{"formula": "amorphous Ge36As29Se35", "xc": "r²SCAN+rVV10", "remark": "a learned potential made the glass", "density [g/cm³]": 4.768, "Young's modulus [GPa]": 31.234, "mean coordination": 3.007, "mean bond length [Å]": 2.458, "formation energy [eV/atom]": -0.049}
{"formula": "amorphous 51.3SiO2-44SrO-4.7Al2O3 (mol%)", "xc": "a learned potential", "density [g/cm³]": 3.388, "number density [atoms/nm³]": 66.699, "mean coordination of the cations": 5.217}
{"formula": "TiCoRu2Al2", "sg": "P-3m1", "xc": "r2SCAN", "density [g/cm³]": 7.68, "energy above competing phases [meV/atom]": 12, "cohesive energy [eV/atom]": 5.59, "states at Fermi level [per eV per atom]": 0.36}
{"formula": "cubic Mg3VO4", "sg": "Pm-3m", "xc": "r²SCAN+U", "density [g/cm³]": 4.08, "energy above competing phases [meV/atom]": 18}
{"formula": "Sn2GeO6", "sg": "P212121", "xc": "r²SCAN+rVV10", "density [g/cm³]": 6.85, "energy above competing phases [meV/atom]": 18, "cohesive energy [eV/atom]": 5.04}
{"formula": "NaLi2MnAl3O7", "sg": "R3m", "xc": "r²SCAN+U", "density [g/cm³]": 3.77, "energy above competing phases [meV/atom]": 57}
{"formula": "hexagonal YbCo2Al9", "sg": "P6/mmm", "xc": "r2SCAN", "density [g/cm³]": 4.39, "energy above competing phases [meV/atom]": 33, "cohesive energy [eV/atom]": 4.01, "states at Fermi level [per eV per atom]": 0.17}
{"formula": "monoclinic SrCa3Mg2Se6", "sg": "C2", "xc": "r2SCAN", "density [g/cm³]": 4.027, "mean distance to the nearest neighbour [Å]": 2.841, "lattice constant a [Å]": 7.209, "lattice constant b [Å]": 12.37, "lattice constant c [Å]": 7.205, "β of the conventional cell [°]": 110.4}
{"formula": "trigonal SrAlSiH", "sg": "P3m1", "xc": "r2SCAN", "density [g/cm³]": 3.12, "energy above competing phases [meV/atom]": -54, "cohesive energy [eV/atom]": 3.62}
{"formula": "amorphous W80Mo20", "xc": "r2SCAN", "remark": "a learned potential made the glass; some cells are partly ordered", "density [g/cm³]": 16.8}
{"formula": "amorphous 80SnO2-14ZrO2-6ZnO (mol%)", "xc": "r²SCAN+rVV10", "remark": "a learned potential made the glass", "density [g/cm³]": 6.36}
{"formula": "Rh7Ga2As3", "sg": "R-3m", "xc": "r²SCAN+rVV10", "density [g/cm³]": 10.19, "energy above competing phases [meV/atom]": 101, "cohesive energy [eV/atom]": 5.16, "states at Fermi level [per eV per atom]": 0.35}
{"formula": "trigonal MgHf2Ta2C2", "sg": "P-3m1", "xc": "r2SCAN", "density [g/cm³]": 11.37, "energy above competing phases [meV/atom]": 54, "cohesive energy [eV/atom]": 7.10, "states at Fermi level [per eV per atom]": 0.37}
{"formula": "Rb2KNiF6", "sg": "I4/mmm", "xc": "r²SCAN+U", "density [g/cm³]": 3.83}
{"formula": "Ni3Ga2Sb4", "sg": "P-3m1", "xc": "r²SCAN+rVV10", "density [g/cm³]": 7.66, "energy above competing phases [meV/atom]": 51, "cohesive energy [eV/atom]": 3.78, "states at Fermi level [per eV per atom]": 0.33}
{"formula": "tetragonal Pb2CdH6", "sg": "I4/mmm", "xc": "r2SCAN", "density [g/cm³]": 7.721, "mean distance to the nearest neighbour [Å]": 2.108, "lattice constant a [Å]": 4.291, "lattice constant c [Å]": 12.45, "mean distance from the Pb site to its 4 nearest neighbours [Å]": 2.293}
{"formula": "amorphous 55Ta2O5-26.4TiO2-18.6GeO2 (mol%)", "xc": "r²SCAN+rVV10", "remark": "a learned potential made the glass", "density [g/cm³]": 6.47}
{"formula": "tetragonal Au6NiBi", "sg": "P4/mmm", "xc": "PBEsol", "density [g/cm³]": 17.06, "mean distance to the nearest neighbour [Å]": 2.810, "lattice constant a [Å]": 4.186, "lattice constant c [Å]": 8.052, "mean distance from the Au site to its 12 nearest neighbours [Å]": 2.925}
{"formula": "cubic CaZrF6", "xc": "r2SCAN", "density [g/cm³]": 2.62, "energy above competing phases [meV/atom]": 38, "cohesive energy [eV/atom]": 5.74}
{"formula": "tetragonal Au2Zn", "sg": "I4/mmm", "xc": "r2SCAN", "density [g/cm³]": 15.64, "energy above competing phases [meV/atom]": 7, "cohesive energy [eV/atom]": 2.94, "states at Fermi level [per eV per atom]": 0.25}
{"formula": "fluorite-type SrCl2", "sg": "Fm-3m", "measured": "density 3.052 g/cm³ (fluorite, 300 K, X-ray density), cohesive energy 4.23 eV per atom (heats of formation)", "xc": "r2SCAN", "density [g/cm³]": 3.08, "cohesive energy [eV/atom]": 4.30}
{"formula": "GdCoC", "sg": "P42/mmc", "xc": "r2SCAN", "density [g/cm³]": 8.06, "energy above competing phases [meV/atom]": -11, "cohesive energy [eV/atom]": 5.74, "states at Fermi level [per eV per atom]": 0.49}
{"formula": "orthorhombic SnWO4", "sg": "Pnna", "xc": "r²SCAN+rVV10", "density [g/cm³]": 7.49, "cohesive energy [eV/atom]": 5.94}
{"formula": "monoclinic Sr2Te5Cl2", "sg": "P21/c", "xc": "rev-vdW-DF2", "density [g/cm³]": 5.28, "energy above competing phases [meV/atom]": 121, "states at Fermi level [per eV per atom]": 0.30}